Within r²SCAN+U+rVV10, tetragonal AuBr6Cs2Ni [I4/mmm] is found to have an energy above hull of 78 meV/atom, a density of 5.43 g/cm³ and a formation energy with spin-orbit coupling of -1.064 eV/atom.
monoclinic Na3Se6V2Zr [C2/m] was studied in DFT (r2SCAN), where its energy above hull equals 0.0 meV/atom, its cohesive energy equals 4.13 eV/atom and its density equals 4.68 g/cm³.
monoclinic Ca2MgMoO6 [P2_1/c] was studied in DFT (r2SCAN), where its energy above hull equals 0.0 meV/atom, its cohesive energy equals 5.75 eV/atom and its density equals 4.28 g/cm³.
Within DFT (r2SCAN), orthorhombic ClO3PmSe [Pnma] (remark: 4f levels left out) is found to have an energy above hull of 0.0 meV/atom and a density of 4.27 g/cm³.
Within DFT (r2SCAN), Ag2Bi2PdO6 [C2/m] is found to have an energy above hull of 140 meV/atom, a cohesive energy of 3.51 eV/atom, a density of 7.25 g/cm³ and a formation energy with spin-orbit coupling of -0.568 eV/atom.
C14H9CuN6S [P-1] was studied in r²SCAN+rVV10, where its energy above hull equals 238 meV/atom, its cohesive energy equals 5.26 eV/atom and its density equals 1.84 g/cm³.
Within DFT (r2SCAN), K4NpO5 [P-1] is found to have an energy above hull of 0.0 meV/atom, a cohesive energy of 4.57 eV/atom, a density of 4.43 g/cm³ and a formation energy with spin-orbit coupling of -2.400 eV/atom.
monoclinic Ca2K3O6Rh [C2/m] was studied in DFT (r2SCAN), where its energy above hull equals 5 meV/atom, its cohesive energy equals 4.36 eV/atom and its density equals 3.75 g/cm³.